- NbNi4Co (F-43m): GAM net magnetic moment 0.36 μB/atom
- amorphous O-Sr-Ti (20 at.% Sr and 20 at.% Ti, balance O), In-for-Ti substitution: HSE (remark: this method missed its lab check; a learned potential made the glass; only 2 of 6 sites gave a value) standard deviation over sites of the vertical level above valence band (charge -1 to 0) 0.00 eV, standard deviation over sites of the vertical level above valence band (charge -2 to -3) 0.20 eV